{"formula": "Ba2SiSe4", "sg": "P2_1/m", "case": "temperature: 600 K", "xc": "r²SCAN+rVV10", "median free path ℓ of the phonons that carry heat [nm]": 6.9, "median group velocity of heat-carrying phonons [km s⁻¹]": 1.7, "median lifetime of heat-carrying phonons [ps]": 3.5}
{"formula": "C8H15N5O8", "sg": "P-1", "xc": "r²SCAN+rVV10", "occupation n_2p per C atom": 2.2, "centroid of the occupied C 2p PDOS (E_VBM = 0) [eV]": -5.79, "occupation n_1s per H atom": 0.5, "centroid of the occupied H 1s PDOS (E_VBM = 0) [eV]": -6.78, "occupation n_2p per O atom": 4.7, "centroid of the occupied O 2p PDOS (E_VBM = 0) [eV]": -3.19}
{"formula": "Li3GdAs2 (lithium gadolinium arsenide)", "sg": "P-3m1", "xc": "r²SCAN shifted to the HSE06 gap", "calculated absorption onset relative to the band gap [eV]": 0.96, "direct-transition absorption onset at α = 10 × 10⁴ cm⁻¹ [eV]": 1.79, "coefficient of direct absorption for 589 nm light [per μm]": 24, "ideal solar cell efficiency for a 0.5 μm thick absorber with direct absorption only [%]": 7.5}
{"formula": "Pu3Si2 (plutonium silicide)", "sg": "P2_1/c", "xc": "r2SCAN meta-GGA", "Fermi-level DOS including spin-orbit effects [per eV per atom]": 1.34}